{"compound": "C17H18N2O3", "space_group": "P-1", "method": "r²SCAN+rVV10", "formation energy per atom [eV per atom]": -0.1}
{"compound": "B2 CoFe", "system": "+2.4% biaxial strain parallel to (110), zero out-of-plane strain", "method": "DFT-HSE06", "theoretical band gap [eV]": 0.0, "experiment": "unstrained CoFe (phase not stated): band gap = 0 eV (metallic, no gap)"}
{"compound": "HoMn₂Si₂", "space_group": "#139", "method": "DFT-r2SCAN", "Drude plasma frequency [eV]": 3.35, "rms Fermi velocity ⟨v_F²⟩^(1/2) [×10⁵ m/s]": 4.28, "ρλ [×10⁻¹⁶ Ω m²]": 19.0, "lowest plasma frequency ωp [eV]": 3.23, "Drude plasma energy (maximum over directions) [eV]": 3.60, "resistivity–mean free path product along the best axis [×10⁻¹⁶ Ω m²]": 17.8}
{"compound": "Y₂Co₃Ge", "space_group": "#194", "method": "DFT-r2SCAN", "electric field gradient Vzz at Ge [×10²¹ V/m²]": 4.81, "quadrupole asymmetry parameter for germanium": 0.00, "Ge NQCC (absolute value) [MHz]": 22.8, "highest-frequency Ge NQR line [MHz]": 3.80}
{"compound": "Mg₃In₂O₆", "space_group": "#36", "method": "the learned potential PET-MAD, at its own relaxed structure and not DFT's", "V0 (MLIP-relaxed structure) [Å^3/atom]": 10.64, "MLIP formation energy (MLIP-relaxed structures) [eV per atom]": -2.402, "energy relative to competing phases from a machine-learning potential at its own optimized geometries [meV atom⁻¹]": 70}
{"compound": "Ba₂PdAs₂", "space_group": "#12", "method": "r²SCAN+rVV10", "number of 5p electrons per barium atom in filled states": 6.0, "mean energy of the filled barium 5p states measured from the Fermi level [eV]": -13.22, "number of 4d electrons per palladium atom in filled states": 9.4, "mean energy of the filled palladium 4d states measured from the Fermi level [eV]": -2.76, "number of 4s electrons per arsenic atom in filled states": 1.8, "mean energy of the filled arsenic 4s states measured from the Fermi level [eV]": -10.01}
{"compound": "Ca₂Cu₃Zn₂", "space_group": "#12", "method": "DFT-r2SCAN", "spectral reflectance R(λ) at 450 nm [%]": 48, "spectral reflectance R(λ) at 550 nm [%]": 64, "spectral reflectance R(λ) at 633 nm [%]": 71, "spectral reflectance R(λ) at 650 nm [%]": 73}
{"compound": "Ni₈Rh₂Ge", "space_group": "#12", "method": "DFT-r2SCAN", "Drude plasma frequency [eV]": 3.67, "rms Fermi velocity ⟨v_F²⟩^(1/2) [×10⁵ m/s]": 2.40, "ρλ [×10⁻¹⁶ Ω m²]": 11.3, "lowest plasma frequency ωp [eV]": 3.39, "Drude plasma energy (maximum over directions) [eV]": 3.85, "resistivity–mean free path product along the best axis [×10⁻¹⁶ Ω m²]": 9.49}
{"compound": "MnFeCl5", "space_group": "C2/c", "method": "r²SCAN+U+rVV10 shifted to the HSE06 gap", "theoretical offset of the absorption onset above the band gap [eV]": 0.12, "direct absorption edge (α = 10 μm⁻¹) [eV]": 2.84, "absorption coefficient at 589 nm from direct transitions [per μm]": 4.1, "η_max of an ideal 0.5 μm thick solar cell (direct transitions only) [%]": 21.9}
{"compound": "NaEuB₁₂", "space_group": "#225", "method": "DFT-r2SCAN", "volume-normalised absorption cross-section of a small spherical particle in water over 400–700 nm [μm²/μm³]": 6.0, "volume-normalised absorption cross-section of a small spherical particle in water over 700–1350 nm [μm²/μm³]": 16}
{"compound": "Al₂Te₅", "space_group": "#12", "method": "r²SCAN+SOC", "remark": "The undoped crystal's own electrons and holes change the coefficient by 10 μV/K or more up to 10¹⁸ per cm³ at 900 K, and the second set's often at heavier doping and lower temperature too. Those values hang on the gap, and on giving electrons and holes the same relaxation time. r2SCAN usually makes a gap too narrow. HSE06 gives these bands a gap of 1.38 eV", "Seebeck coefficient α (undoped, direction of maximum σ, T = 600 K) [μV K⁻¹]": -180, "Seebeck coefficient α (undoped, direction of maximum σ, T = 900 K) [μV K⁻¹]": -177, "600 K undoped thermopower along the axis of second-highest σ [μV K⁻¹]": -377, "900 K undoped thermopower along the axis of second-highest σ [μV K⁻¹]": -166, "S (undoped, third-best conducting axis, 600 K) [μV K⁻¹]": 231, "S (undoped, third-best conducting axis, 900 K) [μV K⁻¹]": 20}
{"compound": "defect chalcopyrite cadmium thioaluminate", "system": "absolute temperature 300 K", "method": "DFT-r2SCAN", "median free path ℓ of the phonons that carry heat [nm]": 140, "median group velocity of heat-carrying phonons [km s⁻¹]": 2.7, "median phonon lifetime (heat-carrying modes) [ps]": 53}